Calculated properties

Calculations on LuNaSe2 (R-3m) with AMSET (r2SCAN's bands fitted to HSE06's, with spin-orbit coupling) yield a Seebeck coefficient calculated with AMSET at 300 K and an electron concentration of 10¹⁹ cm⁻³ of -313 uV/K, a σ (AMSET, n_e = 10¹⁹ cm⁻³, T = 300 K) of 90 S/cm, an AMSET electron mobility along the second-best axis at 300 K of 32 cm2/V·s, a Fröhlich scattering rate for electrons in the pristine material at 300 K of 135.4 per ps and a POP share of the total electron scattering rate at 300 K (pure crystal) of 99 %.